Simulation summary

Task: estimate the r²SCAN result for ZrPd₅Pt₂ in Pbam, orthorhombic.
Answer: E above hull 17 meV per atom, cohesive energy (E_coh) 5.22 eV per atom, density of states at the Fermi level 0.70 per eV per atom, unrenormalised electronic heat capacity coefficient 13.12 mJ/(mol K²), ρ_calc 13.5 g/cc and DFT+SOC formation energy -0.515 eV per atom

Q: What does r2SCAN+rVV10 give for SnIrSe₄ in C2/m, monoclinic?
A: The E above hull is 45 meV per atom, the cohesive energy (E_coh) is 4.03 eV per atom, the density of states at the Fermi level is 0.63 per eV per atom, the unrenormalised electronic heat capacity coefficient is 9.00 mJ/(mol K²), the ρ_calc is 7.48 g/cc and the DFT+SOC formation energy is -0.387 eV per atom.

Task: estimate the r²SCAN result for CaCr₂Al₁₀ in P4/nmm, tetragonal.
Answer: E above hull 16 meV per atom, cohesive energy (E_coh) 3.65 eV per atom, density of states at the Fermi level 0.39 per eV per atom, unrenormalised electronic heat capacity coefficient 11.8 mJ/(mol K²) and ρ_calc 3.18 g/cc

Task: estimate the r²SCAN result for V₅Mn₄Co in P4/mmm, tetragonal.
Answer: E above hull 36 meV per atom, cohesive energy (E_coh) 4.28 eV per atom, density of states at the Fermi level 0.51 per eV per atom, unrenormalised electronic heat capacity coefficient 12.0 mJ/(mol K²) and ρ_calc 6.88 g/cc